Computed values

With r²SCAN, we obtain for Ca₆La₃Os in P2₁/m, #11 a conventional cell volume of 817.8 Å³ and a number of atoms in the cell of 20.